Simulation summary

[DFT (r2SCAN)] Sc4InSnN2 (P-6m2): electrons per atom (filled shells, Sc 3d) = 1.7, band centre from the Fermi level (filled shells, Sc 3d) = -2.45 eV, electrons per atom (filled shells, In 5s) = 1.2, band centre from the Fermi level (filled shells, In 5s) = -5.15 eV, electrons per atom (filled shells, In 5p) = 2.3, band centre from the Fermi level (filled shells, In 5p) = -2.20 eV
[DFT (r2SCAN)] monoclinic Zn-Ga-Sn compound Zn₂Ga₄Sn (C2/m, monoclinic): states at the Fermi level per eV per atom of its element (Zn 3d) = 0.010, states at the Fermi level per eV per atom of its element (Ga 4s) = 0.079, states at the Fermi level per eV per atom of its element (Ga 4p) = 0.27, states at the Fermi level per eV per atom of its element (Sn 5s) = 0.060, states at the Fermi level per eV per atom of its element (Sn 5p) = 0.31
[HSE06 + spin-orbit coupling] monoclinic WBiSbO₆ (C2, monoclinic), hole transport: Seebeck coefficient at 900 K (doping 1e+18 per cm³) = 756 μV/K, Seebeck coefficient at 900 K (doping 1e+19 per cm³) = 558 μV/K, Seebeck coefficient at 900 K (doping 1e+20 per cm³) = 360 μV/K, Seebeck coefficient at 900 K (doping 1e+21 per cm³) = 165 μV/K
[PBEsol+D4] Mg3HgS4 (P-43m): bulk modulus = 61 GPa
[DFT (r2SCAN)] tetragonal calcium ruthenium germanide CaRu₂Ge₂ (I4/mmm, tetragonal), (101) slab, outermost layer half a layer of Ca, subsurface Ru: surface energy = 1.88 J/m²
[HSE06+BSE] orthorhombic BNH₅Cl (Cmc2₁, orthorhombic): binding energy of the lowest direct exciton = 1.724 eV, energy of the lowest bright exciton = 5.599 eV, onset of strong absorption (10 per μm) = 6.141 eV, reflectance at 589 nm = 7.310 %, refractive index at 589 nm = 1.741
[r2SCAN+rVV10 with HSE06 band edges] TiN(100) (Fm3̄m)/Sr₂TiO₄(001) (I4/mmm) (remark: this method failed a lab check: a barrier's change between two metals on one substrate): electron barrier = 0.163 eV, hole barrier = 3.37 eV
[DFT (r2SCAN)] hexagonal lanthanum rhodium aluminum silicide La₃RhAl₃Si₂ (P6̄2m, hexagonal): electrons per atom (filled shells, Al 3p) = 2.0, band centre from the Fermi level (filled shells, Al 3p) = -3.00 eV, electrons per atom (filled shells, Si 3p) = 2.9, band centre from the Fermi level (filled shells, Si 3p) = -2.31 eV
[r2SCAN+rVV10, averaged at 300 K] wurtz-stannite CdAg₂GeS₄: mean hole mass = 0.86 mₑ
[DFT (r2SCAN)] rhombohedral Zr-Fe-Co compound Zr₂FeCo₃ (R3̄m, rhombohedral), (112̄3) slab: surface energy = 2.28 J/m²
[HSE06 + spin-orbit coupling] AlGaN (43.75% Al)–In₀.₁₈₇₅Al₀.₃₇₅Ga₀.₄₃₇₅N heterointerface on GaN(0001) (remark: this method failed a lab check: barrier for holes): hole barrier from the first layer into the second = -0.218 eV
[r2SCAN+rVV10 with HSE06 band edges] tetragonal LaPS₄ (I4₁/acd, tetragonal), interstitial H atom (remark: further charges may be stable): emission width at 300 K (hole capture at charge -1) = 0.54 eV